First-principles data

P-1 In4Sn3O12(001) on P42/nmc ZrO2(100) / r²SCAN+rVV10 / ideal work of separation 1.81 J m-2 / shortest interatomic distance across the interface 2.03 Å / interface dipole potential step ΔV 0.53 eV
P6₃/mmc Ti₂AlN(0001) on R3̄m Ba₃V₂O₈(0001) / r²SCAN+rVV10 (remark: this method failed a lab check: work of separation) / ideal work of separation 1.30 J m-2
Fm3̄m BaF₂(111) on P6₃/mmc WSe₂(0001) / r²SCAN+rVV10 / ideal work of separation 0.269 J m-2 / shortest interatomic distance across the interface 3.03 Å / interface dipole potential step ΔV 1.04e-05 eV
P6₃/mmc Os(101̄1) on Pmc2₁ AlInN₂(010) [wurtzite (10-10)] / r²SCAN+rVV10 (remark: this method failed a lab check: work of separation) / ideal work of separation 2.82 J m-2
Fd3̄m Pd₁₃Te₃(100) on R3̄m AgInO₂(011̄2) / r²SCAN+rVV10 (remark: this method failed a lab check: work of separation) / ideal work of separation 1.42 J m-2
Pm-3m NdHg(110) on F-43m AlSb(110) / r²SCAN+rVV10 (remark: this method failed a lab check: work of separation) / ideal work of separation 1.46 J m-2
I4̄3d Cu₁₅Si₄(100) on Fm3̄m TiC(100) / r²SCAN+rVV10 / ideal work of separation 2.53 J m-2 / shortest interatomic distance across the interface 1.87 Å / ΔΦ (Cu₁₅Si₄ relative to TiC) 0.08 eV
P4/nmm BiOCl(001) on P2₁/m ZrSe₃(001) / r²SCAN+rVV10 / ideal work of separation 0.234 J m-2 / shortest interatomic distance across the interface 3.51 Å / interface dipole potential step ΔV 0.127 eV
P6₃/mmc MoS₂(0001) on Pnma PbBr₂(001) / r²SCAN+rVV10 / ideal work of separation 0.26 J m-2 / shortest interatomic distance across the interface 3.33 Å / interface dipole potential step ΔV 0.05 eV
Im-3m Cs(100) on Fd-3m YRh2(100), fit 2 / r²SCAN+rVV10 / ideal work of separation 1.09 J m-2 / shortest interatomic distance across the interface 3.49 Å / ΔΦ (Cs relative to YRh₂) -2.28 eV
Fm3̄m Pt(100) on Pm3̄m CsPbCl₃(100) / r²SCAN+rVV10 (remark: this method failed a lab check: work of separation) / ideal work of separation 0.889 J m-2
F4̄3m AlSb(110) on Fm3̄m PbSe(110) / r²SCAN+rVV10 / ideal work of separation 1.10 J m-2 / shortest interatomic distance across the interface 2.44 Å
R-3m Sr2NBr(10-14) on P-42m AgIn5Se8(001) / r²SCAN+rVV10 / ideal work of separation 0.674 J m-2 / shortest interatomic distance across the interface 2.06 Å / interface dipole potential step ΔV -1.32 eV
R3̄m PtCoO₂(0001) on Fm3̄m Pd(111) / r²SCAN+rVV10 / ideal work of separation 5.13 J m-2 / shortest interatomic distance across the interface 2.75 Å / ΔΦ (PtCoO₂ relative to Pd) 0.169 eV
P3̄m1 PtSe₂(0001) on Fm3̄m PbTe(100) / r²SCAN+rVV10 (remark: this method failed a lab check: work of separation) / ideal work of separation 0.415 J m-2
Cmcm ScSi(010) on Fm3̄m CaF₂(110) / r²SCAN+rVV10 (remark: this method failed a lab check: work of separation) / ideal work of separation 1.28 J m-2
Fm-3m MgSe(100) on I-43d Th3P4(100) / r²SCAN+rVV10 / ideal work of separation 0.95 J m-2 / shortest interatomic distance across the interface 2.57 Å / interface dipole potential step ΔV 0.28 eV
Fm3̄m Ir(100) on P4/mmm MnGa(001) / r²SCAN+rVV10 / ideal work of separation 6.42 J m-2 / shortest interatomic distance across the interface 2.67 Å
Fm3̄m BaSe(100) on Pbca HfO₂(001) / r²SCAN+rVV10 / ideal work of separation 0.95 J m-2 / shortest interatomic distance across the interface 2.58 Å / interface dipole potential step ΔV -2.09 eV
R3̄m Sb(0001) on Im3̄m Mo(111) / r²SCAN+rVV10 / ideal work of separation 2.93 J m-2 / shortest interatomic distance across the interface 2.76 Å / ΔΦ (Sb relative to Mo) 0.540 eV
Fm3̄m HgF₂(110) on F4̄3m SiC(110) / r²SCAN+rVV10 / ideal work of separation 3.82 J m-2 / shortest interatomic distance across the interface 1.62 Å
Fm3̄m GdSb(100) on Pa3̄ MgSe₂(100) / r²SCAN+rVV10 (remark: this method failed a lab check: work of separation) / ideal work of separation 1.03 J m-2
Fd3̄m Si(100) on Ibam SiS₂(010), coincidence cell 2 / r²SCAN+rVV10 / ideal work of separation 0.258 J m-2 / shortest interatomic distance across the interface 2.65 Å / interface dipole potential step ΔV 0.541 eV
R-3m Ba3V2O8(01-12) on F-43m CdTe(110) / r²SCAN+rVV10 / ideal work of separation 0.428 J m-2 / shortest interatomic distance across the interface 2.21 Å / interface dipole potential step ΔV -0.890 eV
F4̄3m CdS(111)A on P6̄2m CaAgP(101̄0) / r²SCAN+rVV10 / ideal work of separation 1.33 J m-2 / shortest interatomic distance across the interface 2.70 Å / interface dipole potential step ΔV 1.31 eV
P3̄m1 TiTe₂(0001) on R3̄ ZnPdF₆(0001) / r²SCAN+rVV10 (remark: this method failed a lab check: work of separation) / ideal work of separation 0.594 J m-2
R3̄m SrCN₂(112̄0) on I4̄2d CuInS₂(101), coincidence cell 2 / r²SCAN+rVV10 / ideal work of separation 1.32 J m-2 / shortest interatomic distance across the interface 2.14 Å / interface dipole potential step ΔV -2.17 eV
Pa3̄ PdAs₂(110) on Fm3̄m ZrO₂(110) / r²SCAN+rVV10 (remark: this method failed a lab check: work of separation) / ideal work of separation 0.84 J m-2
Fd3̄m LaRu₂(110) on Fm3̄m TiN(100) / r²SCAN+rVV10 / ideal work of separation 2.82 J m-2 / shortest interatomic distance across the interface 1.99 Å / ΔΦ (LaRu₂ relative to TiN) 0.88 eV
Immm CsS(011) on Pnnm CaBr₂(110) / r²SCAN+rVV10 / ideal work of separation 0.145 J m-2 / shortest interatomic distance across the interface 3.57 Å / interface dipole potential step ΔV -0.275 eV
I4₁22 CdAs₂(100) on P3̄m1 Ge₂As₂Te₅(0001) / r²SCAN+rVV10 / ideal work of separation 0.36 J m-2 / shortest interatomic distance across the interface 2.86 Å / interface dipole potential step ΔV -0.02 eV
P4/nmm BiOCl(001) on I4/mmm Ca₂ZnN₂(001) / r²SCAN+rVV10 / ideal work of separation 0.604 J m-2 / shortest interatomic distance across the interface 2.94 Å / interface dipole potential step ΔV 2.30 eV